Simulation summary

1. Rb3BaSrTaO6 (space group C2), (10-1) surface: r2SCAN surface semilocal ionisation energy 3.47 eV, surface semilocal electron affinity -0.04 eV
2. (201)-oriented YHfTaO6 surface (space group P212121, No. 19), against: GaAs: r2SCAN (remark: about 0.8 eV more on a face of like energy) surface semilocal ionisation energy 6.69 eV, surface semilocal electron affinity 1.97 eV